## Cs₃Tl₂InO₆ (C2/m)
HSE06 hybrid DFT results
remark: doubtful: it includes the strain energy of another functional's geometry
mixing enthalpy with respect to R3̄m CsTlO₂ and R3̄m CsInO₂: 0.643 meV/atom